Task: estimate the r2SCAN+rVV10 result for Ga2Ge3Bi5 (space group #6).
Answer: cell volume per atom 28.8 Å^3/atom

Q: What does r2SCAN+rVV10 give for a K(110) (Im-3m)/TaC(100) (Fm-3m) junction?
A: The interfacial work of separation is 0.68 J m⁻², the minimum interfacial distance is 2.97 Å and the ΔΦ (film relative to the substrate) is -1.16 eV.

Q: What does r2SCAN meta-GGA give for YFeGe2 (space group #11)?
A: The G is 40.1 GPa, the tensile modulus is 105 GPa, the lateral contraction ratio ν is 0.31, the density is 6.59 g cm⁻³, the K is 92.9 GPa and the universal anisotropic index is 0.39.

Q: What does r2SCAN meta-GGA give for rippite (KNbSi2O7)?
A: The energy offset between the first and second valence bands is 0.00 eV.

Task: estimate the HSE06 hybrid DFT result for KRbLaYTe4 (space group #10) (+1.6% biaxial strain parallel to (001), zero out-of-plane strain).
Answer: min. optical phonon freq. at Γ (imag. as negative) 47.60 cm-1

Task: estimate the r2SCAN with HSE06's shift result for amorphous Sb41Se59 (remark: a learned potential made the glass).
Answer: index of refraction (n) for 1550 nm light 3.351

Task: estimate the r2SCAN meta-GGA result for CoPtGe2 (space group Pmc21).
Answer: Fermi-level density of states 0.17 per eV per atom

Task: estimate the PET-OMAD-S (machine-learned potential) result for rhombohedral Al4C3 (space group R-3m).
Answer: average κL at 300 K 21.31 W m-1 K-1, lattice thermal conductivity perpendicular to the c axis at 300 K 22.26 W m-1 K-1, κL along the c axis at 300 K 19.42 W m-1 K-1 and direction-averaged lattice contribution to the thermal conductivity at 300 K with every element isotopically pure 21.36 W m-1 K-1

Task: estimate the r2SCAN meta-GGA result for TiW (space group #11).
Answer: mean net atomic charge of Ti from Bader analysis 0.94 e and mean net atomic charge of W from Bader analysis -0.94 e

Q: What does r2SCAN meta-GGA give for LaZrGe (space group #129)?
A: The cell volume per atom is 26.0 Å^3/atom.

Q: What does r2SCAN+U+rVV10 give for CrF3·3H2O (space group #160)?
A: The magnetization is 0.31 T.

Q: What does SCAN+rVV10 give for LiPbNO (space group #160)?
A: The cell volume per atom is 14.4 Å^3/atom.

Task: estimate the r2SCAN meta-GGA result for a (130)-oriented surface of LuNiSn4 (space group #65) (top layer Sn, then Sn and Sn and, on the other side, top layer Sn, then Sn and NiSn).
Answer: average surface energy 0.68 J m⁻² and mean direction-averaged surface stress (tensile positive) 2.0 N/m

Q: What does r2SCAN+rVV10 give for an AgAlS2(101) (I-42d)/InAs(110) (F-43m) junction?
A: The interfacial work of separation is 0.753 J m⁻², the minimum interfacial distance is 2.47 Å and the interface dipole Δ is 0.505 eV.

Q: What does r2SCAN meta-GGA give for ScPdCu3Ni (space group #160)?
A: The DOS within ~0.4 eV of EF is 0.442 states/eV per atom and the mixing energy relative to ScPdNi4 and ScPdCu4 in the F-43m structure is -13.73 meV per atom.

Q: What does r2SCAN meta-GGA give for YPd2Ga (space group Pnma)?
A: The cell volume per atom is 18.2 Å^3/atom.

Q: What does r2SCAN meta-GGA give for ScCo6Ge6 (space group #189)?
A: The cell volume per atom is 12.8 Å^3/atom.

Task: estimate the r2SCAN meta-GGA result for the (114) surface of Cu3Pt2GaIr6S16 (space group I-42m) (remark: perhaps lowered by a distortion).
Answer: surface energy γ 1.04 J m⁻²

Task: estimate the r2SCAN meta-GGA result for weberite-type La3TaO7 (space group Cmcm).
Answer: E_f -3.64 eV atom⁻¹

Q: What does r2SCAN+rVV10 give for Cu2VSe4 (space group #111) (remark: metallic, and in good metals electrons carry most of the heat)?
A: The bulk-to-shear modulus ratio is 2.24, the longitudinal sound velocity is 2.91 km s⁻¹, the S-wave velocity VS is 1.54 km s⁻¹, the average sound speed v_avg is 1.72 km s⁻¹, the θD is 181 K and the κph,min is 0.41 W m-1 K-1.

Task: estimate the HSE06 hybrid DFT result for C4H10I3NZr (space group #2).
Answer: calculated Eg (direct) 2.91 eV, calculated band gap including spin-orbit coupling 2.82 eV and calculated SOC-corrected minimum direct gap 2.82 eV

Q: What does r2SCAN+SOC give for C3H9Br2N (space group #14)?
A: The valence-band spin splitting is 0.00 meV, the α (VB spin splitting) is 0.00 eV Å, the spin-splitting energy ΔE (CB) is 0.00 meV and the spin-splitting parameter α of the conduction band is 0.00 eV Å.

Task: estimate the HSE06 hybrid DFT result for CsAgCl2 (space group Cmcm).
Answer: calculated E_gap 3.79 eV
In experiments on CsAgCl2 (Cmcm), the optical gap is 4.38 eV (powder, indirect, microcrystals grown with NaCl additive (Na/Ag = 0.5), Tauc plot).

Task: estimate the r2SCAN+U result for Ba4Mn3TiO12 (space group #166).
Answer: B0 136 GPa